Ga<sub>4</sub>Fe (space group Im-3m) by r²SCAN → E above hull 5 meV per atom, cohesive energy 3.28 eV/atom, DOS at the Fermi level 0.29 per eV per atom, bare Sommerfeld coefficient 3.35 mJ/(mol K²), theoretical density 6.53 g cm⁻³
CrLa<sub>2</sub>N<sub>3</sub> (space group Immm) by r²SCAN → E above hull 43 meV per atom, cohesive energy 5.55 eV/atom, DOS at the Fermi level 0.22 per eV per atom, bare Sommerfeld coefficient 3.12 mJ/(mol K²), theoretical density 6.73 g cm⁻³
Nb<sub>3</sub>ZrCa<sub>4</sub>N<sub>8</sub> (space group R-3m) by r²SCAN → E above hull 22 meV per atom, cohesive energy 5.95 eV/atom, DOS at the Fermi level 0.31 per eV per atom, bare Sommerfeld coefficient 11.5 mJ/(mol K²), theoretical density 5.39 g cm⁻³
Ga<sub>7</sub>IrBa<sub>2</sub> (space group P-4m2) by r²SCAN → E above hull 89 meV per atom, cohesive energy 3.57 eV/atom, DOS at the Fermi level 0.37 per eV per atom, bare Sommerfeld coefficient 8.8 mJ/(mol K²), theoretical density 7.28 g cm⁻³, spin-orbit-corrected formation energy per atom -0.457 eV/atom
GaCrTiC (space group P-6m2) by r²SCAN → E above hull 73 meV per atom, cohesive energy 5.14 eV/atom, DOS at the Fermi level 0.26 per eV per atom, bare Sommerfeld coefficient 2.48 mJ/(mol K²), theoretical density 5.96 g cm⁻³
RhCo<sub>3</sub>Zr<sub>4</sub> (space group R-3m) by r²SCAN → E above hull 18 meV per atom, cohesive energy 5.74 eV/atom, DOS at the Fermi level 0.59 per eV per atom, bare Sommerfeld coefficient 11.12 mJ/(mol K²), theoretical density 7.92 g cm⁻³
GaZnPr (space group P6<sub>3</sub>/mmc) by r²SCAN → E above hull 17 meV per atom, DOS at the Fermi level 0.38 per eV per atom, bare Sommerfeld coefficient 2.73 mJ/(mol K²), theoretical density 6.81 g cm⁻³
PtNiPoO<sub>6</sub> (space group P4<sub>2</sub>nm) by r2SCAN+U → E above hull 20 meV per atom, DOS at the Fermi level 0.13 per eV per atom, bare Sommerfeld coefficient 2.79 mJ/(mol K²), theoretical density 8.91 g cm⁻³, spin-orbit-corrected formation energy per atom -0.830 eV/atom
InRh<sub>2</sub>Ca<sub>8</sub> (space group C2) by r²SCAN → E above hull 71 meV per atom, cohesive energy 3.01 eV/atom, DOS at the Fermi level 0.66 per eV per atom, bare Sommerfeld coefficient 17.1 mJ/(mol K²), theoretical density 3.03 g cm⁻³
ScMn5Ga7 (space group Imm2) by r²SCAN → E above hull 78 meV per atom, cohesive energy 3.33 eV/atom, DOS at the Fermi level 0.52 per eV per atom, bare Sommerfeld coefficient 16.0 mJ/(mol K²), theoretical density 6.73 g cm⁻³
In<sub>4</sub>ScY<sub>2</sub>La (space group R-3m) by r²SCAN → E above hull 67 meV per atom, cohesive energy 3.78 eV/atom, DOS at the Fermi level 0.59 per eV per atom, bare Sommerfeld coefficient 11.04 mJ/(mol K²), theoretical density 6.38 g cm⁻³
Au<sub>4</sub>Pt<sub>3</sub>Sr<sub>2</sub> (space group Fmmm) by r²SCAN → E above hull 27 meV per atom, cohesive energy 4.45 eV/atom, DOS at the Fermi level 0.28 per eV per atom, bare Sommerfeld coefficient 5.85 mJ/(mol K²), theoretical density 14.19 g cm⁻³, spin-orbit-corrected formation energy per atom -0.614 eV/atom